Calculated properties

Rb2RuO2F4 (space group C2/m) / r²SCAN / splitting of the top two valence bands 1.51 eV
NaGaGe (space group #194) / r²SCAN / splitting of the top two valence bands 0.00 eV
Ba2MgP2 (space group Ibam) / r2SCAN+rVV10 / splitting of the top two valence bands 0.22 eV
CH3N5 (space group #19) / r2SCAN+rVV10 / splitting of the top two valence bands 0.00 eV
C7H6CdN4S2 (space group #14) / r2SCAN+rVV10 / splitting of the top two valence bands 0.00 eV
CdSeO3 (space group #14) / r²SCAN / splitting of the top two valence bands 0.00 eV
Zn2SiO4 (space group #62) / r²SCAN / splitting of the top two valence bands 0.00 eV
C8H14O4 (space group P21/c) / r2SCAN+rVV10 / splitting of the top two valence bands 0.00 eV
Ba2ZnV2O8 (space group #14) / r²SCAN / splitting of the top two valence bands 0.00 eV
Ra3Co2H12 (space group #164) / r²SCAN / splitting of the top two valence bands 0.00 eV
Cs2RbTlF6 (space group Fm-3m) / r²SCAN / splitting of the top two valence bands 0.00 eV
Ra2CuScO4 (space group #123) / r²SCAN / splitting of the top two valence bands 0.00 eV